DFT results

| Crystal | Symmetry | Functional | Result |
|---|---|---|---|
| GaNiBO4 | Cmcm, #63 | r2SCAN+U | cell volume V 250.0 Å³; number of atoms in the cell 28 |
| Hf3Se4Te2 | P-3m1, #164 | PBE+D3(BJ) | cell volume V 230.6 Å³; number of formula units Z 1; volume per atom 25.62 Å³ |
| Hg3K2FrSb2 | R-3m, #166 | PET-MAD-S 1.6 (machine-learned potential) | volume of the conventional unit cell (hexagonal axes, 24 atoms) 843.3 Å³ |
| MoRuScO6 | Pc, #7 | r²SCAN | cell volume V (18 atoms) 201.1 Å³ |
| lunar caustic | P21212, #18 | r²SCAN | conventional cell volume (Z = 2) 131.6 Å³; volume per atom 13.16 Å³ |
| V2LuEuSe8 | I-4m2, #119 | GGA-PBEsol | volume of the unit cell 648.0 Å³; number of atoms in the cell 24; volume per atom 27.00 Å³ |
| CuNiTi | I4mm, #107 | WC | volume of the conventional unit cell 74.78 Å³; number of formula units Z 2 |
| Rh2ZnO5 | Pmn21, #31 | r²SCAN | unit cell volume 856.0 Å³; number of formula units Z 10 |
| alpha-quartz GeO2 | P3221 | SevenNet-l3i5+D3(BJ) (machine-learned potential) | unit-cell volume (9 atoms) 123.9 Å³ |
| VMg2F6 | P42/mnm, #136 | r2SCAN+U | volume of the unit cell 205.2 Å³; number of formula units Z 2 |
| TlGeI3 | R3m | r²SCAN | cell volume (hexagonal axes) 653.6 Å³; number of atoms in the cell 15; volume per atom 43.58 Å³ |
| Mn6CaGe6 | P6/mmm, #191 | r²SCAN | unit-cell volume 190.7 Å³; number of atoms in the cell 13 |